* rhombohedral NpNaTeSe [R3m]: r²SCAN+rVV10 cohesive energy of the solid 4.34 eV/atom, mass per unit volume 6.55 g/cc, formation enthalpy with spin-orbit coupling -1.470 eV/atom
* monoclinic Bi3Cs3Te2SSe3 [Cm]: PBEsol (remark: doubtful) static dielectric constant 32.8
* orthorhombic NiAsS [Pca21], (100) face, 11.2 Å thick film: r²SCAN+rVV10 (remark: doubtful: it includes the strain energy of another functional's geometry) specific surface energy 0.73 J/m²
* monoclinic C2H4AgN3S2 [P21/c]: r²SCAN+rVV10 energy above the convex hull 89 meV atom⁻¹, cohesive energy of the solid 4.16 eV/atom, mass per unit volume 2.67 g/cc
* Ir3Ge7-type Mo3Sb7: r²SCAN+D3 magnetic moment per atom 0.00 μ_B/atom
* triclinic C9H10N4O4 [P-1]: r²SCAN + spin-orbit coupling energy separation of the spin-split valence bands 0.00 meV, spin-splitting parameter α of the valence band 0.00 eV Å, conduction band spin-splitting energy 0.00 meV, conduction-band spin-splitting coefficient α 0.00 eV Å
* cubic RhSrGe [P213]: r2SCAN interband imaginary permittivity ε″ at 3 eV 7.3, interband imaginary permittivity ε″ at 5 eV 4.8
* hexagonal Al9Pd2Ba [P6/mmm]: r2SCAN width of the energy range where the principal components of Re ε differ in sign 0.00 eV, average interband ε₂ between 800 and 2500 nm 31
* YB12 [Fm-3m]: r2SCAN superconducting Tc (mu* = 0.10) 0.00 K, superconducting Tc (mu* = 0.16) 0.00 K
* monoclinic LaCrO5H [P21/c], calculated at 300 K: r2SCAN 50% thermal conductivity accumulation frequency at 100 nm grain size 49 cm^-1
* HT-CoLiO2: r²SCAN+U strongest IR peak position 559 cm^-1, intensity of the strongest IR band 1350 km/mol, summed IR intensity ΣI_IR 2310 km/mol, highest infrared-active longitudinal optical mode frequency 712 cm^-1
* PdIn2 [I4/mcm]: HSE06 formation enthalpy -0.53 eV/atom